Computed values

Na2VO2N in C2/c
functional: r²SCAN+rVV10
cell volume V (48 atoms): 630.7 Å³

TiTaAl2 in I4/mmm
functional: PET-OMAD-S (machine-learned potential)
cell volume V (8 atoms): 127.7 Å³

4H-barium manganite
functional: r2SCAN
cell volume V: 253.0 Å³
number of formula units Z: 4

SnMgP2 in Ima2
functional: PBE+D3
cell volume V (16 atoms): 458.8 Å³